Q: What does PBEsol give for Ag4InGa3Sb4 (Pm)?
A: The DOS near E$_F$ (about ±0.4 eV) is 0.412 states/eV per atom.

Q: What does r2SCAN+D3(BJ)-ATM give for Ba$_2$YAuO$_6$ (P4/mmm) (P4/mmm configuration, 33% heteroatomic pairs)?
A: The DOS near E$_F$ (about ±0.4 eV) is 0.739 states/eV per atom and the E − E(Fm-3m ordering) is 184.4 meV atom⁻¹.